Computed values

r²SCAN run on KAlO(TeO3) in Cmc2_1 finished: net magnetic moment = 0.00 μB/formula unit
r²SCAN+rVV10 run on MoGaO3 in P21/m (remark: not the ground state) finished: net magnetic moment = 3.0 μB/formula unit
r²SCAN run on Sr2MnOS3 in P2 finished: net magnetic moment = 0.00 μB/formula unit
PBE run on KAgSe in Cmcm finished: net magnetic moment = 0.00 μB/formula unit